DFT results

At the rev-vdW-DF2 level, TaAs in I41md shows a unit cell volume of 140.6 Å³ and a number of atoms in the cell of 8.